Q: What does PBEsol+DMFT give for CsTiI3 [P6_3/mmc, No. 194] (+2% (10-10) biaxial strain, out-of-plane dimension fixed)?
A: The largest lasting moment of a d shell in the paramagnet is 1.852 μB and the largest instantaneous moment of a d shell is 2.082 μB.

Q: What does DFT (r2SCAN) give for ZrZn4 [Imma, No. 74]?
A: The formation energy is -0.25 eV per atom.

Q: What does r2SCAN+SOC give for electron carriers in ordered Cd0.25Zn0.75O [P3m1, No. 156] (remark: The undoped crystal's own electrons and holes change the coefficient by 10 μV/K or more up to 10¹⁸ per cm³ at 900 K, and the second set's often at heavier doping and lower temperature too. Those values hang on the gap, and on giving electrons and holes the same relaxation time. r2SCAN usually makes a gap too narrow. HSE06 gives these bands a gap of 1.70 eV)?
A: The Seebeck coefficient at 300 K (doping 1e+18 per cm³) is -254 μV/K, the Seebeck coefficient at 300 K (doping 1e+19 per cm³) is -97 μV/K and the Seebeck coefficient at 300 K (doping 1e+20 per cm³) is -29 μV/K.

Task: estimate the r2SCAN+rVV10 result for C7H3BaNO4 [C2/c, No. 15].
Answer: distance to the next valence band 0.00 eV

Task: estimate the evGW0@PBEsol result for Sr6Co2C6P5N [Pm].
Answer: theoretical band gap 1.19 eV

Task: estimate the DFT (r2SCAN) result for NaBaAsF6 [P312, No. 149].
Answer: energy above hull 116 meV/atom, cohesive energy 4.21 eV/atom and density 3.73 g/cm³

Task: estimate the DFT (r2SCAN) result for Sr2LaRh9 [R-3m, No. 166].
Answer: width of hyperbolic range 0.00 eV and mean interband ε2 from 800 to 2500 nm 57

Q: What does DFT (r2SCAN) give for Ba2Pd6SiP [R-3m, No. 166]?
A: The electrons per atom (filled shells, Ba 5p) is 6.0, the band centre from the Fermi level (filled shells, Ba 5p) is -13.73 eV, the electrons per atom (filled shells, Pd 4d) is 9.4, the band centre from the Fermi level (filled shells, Pd 4d) is -3.14 eV, the electrons per atom (filled shells, Si 3p) is 3.0 and the band centre from the Fermi level (filled shells, Si 3p) is -3.48 eV.

Task: estimate the DFT (r2SCAN) result for LaY2PdPt2Sn3 [Amm2, No. 38].
Answer: states at Fermi level with spin-orbit coupling 0.31 per eV per atom

Task: estimate the r2SCAN+rVV10 result for C7H5O2I [P21].
Answer: mean Bader basin volume (C) 10.2 Å³, mean Bader basin volume (H) 5.1 Å³, mean Bader basin volume (O) 16.7 Å³ and mean Bader basin volume (I) 42.7 Å³

Q: What does r2SCAN+U give for BaCaCoO4 [P2_1/m, No. 11]?
A: The energy above hull is 99 meV/atom and the density is 4.48 g/cm³.

Q: What does DFT (PBEsol) give for HgZn3S2Te2 [R3m]?
A: The volume is 24.8 Å³ per atom.

Task: estimate the DFT (r2SCAN) result for Ta3Mo2B6 [Cmmm].
Answer: elastic constant (C11) 577 GPa, elastic constant (C12) 205 GPa, elastic constant (C13) 180 GPa, elastic constant (C22) 519 GPa, elastic constant (C23) 216 GPa and elastic constant (C33) 529 GPa

Task: estimate the PET-OMat-S (machine-learned potential) result for MgCdVO4 [Cm] (remark: without LO-TO splitting).
Answer: highest zone-center phonon frequency 691 cm⁻¹

Task: estimate the DFT (r2SCAN) result for Zr5Zn2 [C2/c, No. 15].
Answer: unscreened plasma energy of free electrons 1.82 eV, least unscreened plasma energy over polarisations 1.75 eV, lowest plasmon 15.58 eV, plasmonic quality −ε1/ε2 at 633 nm 0.03, sunlight absorbed by an opaque piece 39 % and daylight through a 10 nm film 18 %

Task: estimate the DFT (r2SCAN) result for Mg6GaBi [Amm2, No. 38].
Answer: unscreened plasma energy of free electrons 5.35 eV, least unscreened plasma energy over polarisations 5.06 eV, lowest plasmon 11.72 eV, plasmonic quality −ε1/ε2 at 633 nm 0.87, sunlight absorbed by an opaque piece 21 % and daylight through a 10 nm film 14 %